Simulation summary

| formula | symmetry | measured | functional | result |
|---|---|---|---|---|
| layered α-lithium aluminium oxide (LiAlO2) | - | heat capacity 67.83 J/(mol K) (α, 298.15 K) | a learned potential, harmonic, at constant volume, on a structure that the potential relaxed and DFT didn't | harmonic heat capacity at 298 K by a learned potential 66.0 J/(mol K) |
| SnZnNa₂Se₄ | I4̄2m | - | a learned potential, harmonic, at constant volume, without any electrons' part, on a structure that the potential relaxed and DFT didn't | harmonic heat capacity at 298 K by a learned potential 192.0 J/(mol K) |
| Y10Sn3Te3 | P-62m | - | r²SCAN+rVV10, harmonic, at constant volume | harmonic heat capacity at 298 K by r2SCAN 387 J/(mol K) |
| RuCuBa₂O₆ | I4/mmm | - | r²SCAN+U | energy above hull 27 meV/atom; states at Fermi level 0.51 per eV per atom; unenhanced Sommerfeld coefficient 12.0 mJ/(mol K²); density 6.76 g/cm³ |
| FeZn | I4/mmm | - | r2SCAN meta-GGA | energy above hull 18 meV/atom; cohesive energy 3.07 eV/atom; states at Fermi level 0.32 per eV per atom; unenhanced Sommerfeld coefficient 1.50 mJ/(mol K²); density 8.00 g/cm³ |
| InLa₄Ge₂ | I4̄2d | - | r2SCAN meta-GGA | energy above hull 72 meV/atom; cohesive energy 4.47 eV/atom; states at Fermi level 0.99 per eV per atom; unenhanced Sommerfeld coefficient 16.31 mJ/(mol K²); density 6.28 g/cm³ |
| trinickel boride (Ni₃B) | Pnma | band gap 0 eV (a metal, no gap), Sommerfeld coefficient 11.2 mJ/(mol K²) (single crystal) | r²SCAN+DMFT at 600 K with a fixed double counting, paramagnetic | paramagnet's gap by DMFT 0.0 eV; mass enhancement by DMFT 1.39; electronic heat capacity coefficient γ by DMFT, per formula unit 7.2 mJ/(mol K²); largest instantaneous local moment along one axis by DMFT 1.01 μB; paramagnet's largest lasting local moment along one axis by DMFT 0.08 μB |
| 1T-titanium(IV) selenide (TiSe2) | - | - | PBEsol+DMFT | electronic heat capacity coefficient γ 1.719 mJ/(mol K²) |